Computed values

MoRuSi in Pnma, #62
functional: r2SCAN meta-GGA
mean imaginary part of the interband dielectric function from 800 to 2500 nm: 48

SrMgAuSn<sub>2</sub> in I-4m2, #119
functional: r2SCAN meta-GGA
mean imaginary part of the interband dielectric function from 800 to 2500 nm: 15

Zr<sub>3</sub>IrPtAuZn<sub>3</sub> in P-6, #174
functional: r2SCAN meta-GGA
mean imaginary part of the interband dielectric function from 800 to 2500 nm: 38

La2Pd3 in Cmce
functional: r2SCAN meta-GGA
mean imaginary part of the interband dielectric function from 800 to 2500 nm: 33

ZrCoP in P21/m
functional: r2SCAN meta-GGA
mean imaginary part of the interband dielectric function from 800 to 2500 nm: 28

TaGa2 in Cmcm
functional: r2SCAN meta-GGA
mean imaginary part of the interband dielectric function from 800 to 2500 nm: 22

PdAu<sub>4</sub>In<sub>2</sub> in Cmmm, #65
functional: r2SCAN meta-GGA
mean imaginary part of the interband dielectric function from 800 to 2500 nm: 44

Zr<sub>6</sub>As<sub>2</sub>S in C2/m, #12
functional: r2SCAN meta-GGA
mean imaginary part of the interband dielectric function from 800 to 2500 nm: 36

Y2Os2Ge2B in C2/m
functional: r2SCAN meta-GGA
mean imaginary part of the interband dielectric function from 800 to 2500 nm: 18

MnCo in Imma, #74
functional: r2SCAN meta-GGA
mean imaginary part of the interband dielectric function from 800 to 2500 nm: 24

La<sub>2</sub>Ir<sub>3</sub>Pd<sub>2</sub>B<sub>4</sub> in Fmmm, #69
functional: r2SCAN meta-GGA
mean imaginary part of the interband dielectric function from 800 to 2500 nm: 26

Ti2Pt3Zn2 in R-3m
functional: r2SCAN meta-GGA
mean imaginary part of the interband dielectric function from 800 to 2500 nm: 36

Heusler LiAg<sub>2</sub>In
functional: r2SCAN meta-GGA
mean imaginary part of the interband dielectric function from 800 to 2500 nm: 13

Y<sub>2</sub>Ni<sub>4</sub>GeP<sub>3</sub> in P-4m2, #115
functional: r2SCAN meta-GGA
mean imaginary part of the interband dielectric function from 800 to 2500 nm: 27

SrMnIrSi2 in I-4m2
functional: r2SCAN meta-GGA
mean imaginary part of the interband dielectric function from 800 to 2500 nm: 22

Sr<sub>2</sub>CuZn<sub>3</sub>Ge<sub>4</sub> in P-4m2, #115
functional: r2SCAN meta-GGA
mean imaginary part of the interband dielectric function from 800 to 2500 nm: 25